{"compound": "Mo7Ir", "space_group": "Pm-3", "method": "LDA", "unit-cell volume (Z = 1) [Å³]": 119.7, "volume per atom [Å³]": 14.96}
{"compound": "Ta3Mn3Ir3Al2Tl", "space_group": "Imm2", "method": "PBEsol", "unit-cell volume (24 atoms) [Å³]": 346.6}
{"compound": "lead niobium oxide PbNb2O6", "space_group": "No. 15", "method": "r²SCAN", "unit-cell volume (Z = 4) [Å³]": 475.9}
{"compound": "zirconium tantalum molybdenum germanide ZrTaMo2Ge2", "space_group": "No. 99", "method": "PBEsol", "unit-cell volume (Z = 1) [Å³]": 99.19}
{"compound": "Ba3Sr2SnS6", "space_group": "C2", "method": "r2SCAN+rVV10+SOC", "unit-cell volume [Å³]": 711.5, "number of atoms in the cell": 24}
{"compound": "SnGeS2", "space_group": "No. 31", "method": "optB86b-vdW", "unit-cell volume [Å³]": 180.1, "number of formula units Z": 2}
{"compound": "α-Li3BO3", "method": "r²SCAN", "unit-cell volume (28 atoms) [Å³]": 240.5}
{"compound": "Hf2Ta2C3", "space_group": "R-3m", "method": "LDA", "unit-cell volume (hexagonal axes, Z = 3) [Å³]": 263.6, "volume per atom [Å³]": 12.55}